Simulation summary

We ran r2SCAN on CrCa3N3 (Cmcm) and found that its band gap pressure coefficient is -17.3 meV/GPa, its calculated band-gap deformation potential dE_g/d ln V is 1.61 eV, its calculated rate of change of the minimum vertical gap with the natural logarithm of volume is 1.61 eV, its volume dependence of the magnetic moment, ∂ln m/∂ln V is 0.83 and its bulk modulus under hydrostatic loading is 93.4 GPa.